Calculated properties

PbSi4C3Ge2 (P3m1) / rVV10 / unit cell volume: 158.1 Å³ / number of formula units Z: 1
GaMn₆HfGe₅ (P6mm) / r²SCAN / cell volume (Z = 1): 183.6 Å³
Mn₂Te₃ (C2/m) / r²SCAN+rVV10 / unit cell volume (20 atoms): 528.0 Å³
Ag₄ClI₃ (P3m1) / MACE-MPA-0+D3(BJ) (machine-learned potential) / cell volume (8 atoms): 236.8 Å³